Simulation summary

CuRhTeO₆ [P-31c, No. 163] by HSE => calculated direct band gap 0.39 eV
Na2MgSi5O12 [P2/c], Mg on Na's site, site 2e at 0 0.05 0.25, in the growth that favours it most by r²SCAN with HSE06 band edges => defect formation energy at the valence band maximum (q = +1) -3.14 eV
HfZrGa2 [I41md] by r²SCAN => stiffness coefficient c11 213 GPa, stiffness coefficient c12 93.3 GPa, stiffness coefficient c13 65.5 GPa, stiffness coefficient c33 284 GPa, stiffness coefficient c44 71.1 GPa, stiffness coefficient c66 142 GPa
CaMgCu [Cmcm, No. 63] by r²SCAN => volume-normalised absorption cross-section of a small spherical particle in water over 400–700 nm 30 μm²/μm³, volume-normalised absorption cross-section of a small spherical particle in water over 700–1350 nm 3.7 μm²/μm³